r2SCAN gives Sc<sub>5</sub>CCl<sub>8</sub> (C2/m, no. 12) a volume of the conventional unit cell (28 atoms) of 587.7 Å³.
r2SCAN predicts that Ba<sub>3</sub>MgTc<sub>2</sub>O<sub>9</sub> (P-3m1, no. 164) has a volume of the conventional unit cell (15 atoms) of 196.8 Å³ and a volume per atom of 13.12 Å³.
LDA predicts that CsCl-type CuSc has a volume of the conventional unit cell of 31.91 Å³ and a number of atoms in the cell of 2.
MS0 predicts that Cd<sub>2</sub>Ge (Fm-3m, no. 225) has a volume of the conventional unit cell of 274.2 Å³ and a number of atoms in the cell of 12.